Simulation summary

Calculations on CdCsP (P4/nmm, no. 129) with r2SCAN meta-GGA yield a unit cell volume (Z = 2) of 180.1 Å³.
Calculations on MoZr₃N₄ (Pm3̄m, no. 221) with r2SCAN meta-GGA yield a unit cell volume of 93.36 Å³ and a number of atoms in the cell of 8.
Calculations on MnF2 (Pnma) with r²SCAN+U+rVV10 yield a unit cell volume of 162.6 Å³, a number of formula units Z of 4 and a volume per atom of 13.55 Å³.
With DFT (PBEsol), we obtain for B20 cobalt monosilicide a unit cell volume of 84.39 Å³ and a number of atoms in the cell of 8.
With r2SCAN meta-GGA, we obtain for BeHg3Te2S2 (Amm2) a unit cell volume (Z = 2) of 435.7 Å³ and a volume per atom of 27.23 Å³.
Calculations on monoclinic lanthanum vanadate with vdW-DF2 yield a unit cell volume (24 atoms) of 358.1 Å³.
Calculations on tetragonal silver tetraiodomercurate(II) with DFT (PBEsol) yield a unit cell volume of 502.1 Å³ and a number of formula units Z of 2.
With PET-OMAD-S (machine-learned potential), we obtain for CaZrN2 (Imma) a unit cell volume (32 atoms) of 409.9 Å³.
With r2SCAN meta-GGA, we obtain for Al4SiO8 (C2/m) a unit cell volume of 247.1 Å³, a number of formula units Z of 2 and a volume per atom of 9.504 Å³.
With r2SCAN meta-GGA, we obtain for HgPbNaKCl₆ (R3, no. 146) a unit cell volume (hexagonal axes) of 871.9 Å³ and a number of formula units Z of 3.
Calculations on Ti₂SnPb₃O₉ (P4/mmm, no. 123) with DFT (PBEsol) yield a unit cell volume of 188.1 Å³ and a number of formula units Z of 1.
Calculations on Sr₂SSe (P4/mmm, no. 123) with DFT (PBEsol) yield a unit cell volume of 113.2 Å³ and a number of atoms in the cell of 4.
With r2SCAN meta-GGA, we obtain for L12 Al₃Lu (Pm3̄m, no. 221) a unit cell volume of 72.65 Å³, a number of atoms in the cell of 4 and a volume per atom of 18.16 Å³.
With r2SCAN meta-GGA, we obtain for Fe₂CuO₆ (P312, no. 149) a unit cell volume of 82.62 Å³ and a number of formula units Z of 1.
With r²SCAN+rVV10, we obtain for BaThI6 (P-31c) a unit cell volume (16 atoms) of 777.6 Å³ and a volume per atom of 48.60 Å³.
Calculations on bismuth tantalate (BiTaO₄) (I4₁/amd, no. 141) with DFT (PBEsol) yield a unit cell volume (24 atoms) of 375.6 Å³.
With HSE03, we obtain for Zr₂Hf₂CN₃ (P3̄m1, no. 164) a unit cell volume of 95.92 Å³ and a number of atoms in the cell of 8.
Calculations on β-strontium bromide (Fm3̄m, no. 225) with SevenNet-0 (machine-learned potential) yield a unit cell volume of 416.3 Å³, a number of atoms in the cell of 12 and a volume per atom of 34.69 Å³.
Calculations on Ti₂PoO₆ (Pbcn, no. 60) with HSE06 hybrid DFT yield a unit cell volume of 406.1 Å³ and a number of atoms in the cell of 36.
Calculations on Zr₇Se₈S₆ (P3̄, no. 147) with r²SCAN+rVV10 yield a unit cell volume of 519.5 Å³, a number of atoms in the cell of 21 and a volume per atom of 24.74 Å³.
Calculations on SnNi₅ (C2/m, no. 12) with MACE-MPA-0 (machine-learned potential) yield a unit cell volume of 146.8 Å³ and a number of formula units Z of 2.
With r2SCAN meta-GGA, we obtain for Al₅YB₂N₈ (P3m1, no. 156) a unit cell volume (Z = 1) of 161.9 Å³.
Calculations on Ta4CN (P31m) with DFT (PBEsol) yield a unit cell volume of 240.2 Å³ and a number of formula units Z of 3.
Calculations on AlFe₈Mn₃S₁₆ (P4̄m2, no. 115) with r2SCAN meta-GGA yield a unit cell volume of 512.4 Å³ and a number of atoms in the cell of 28.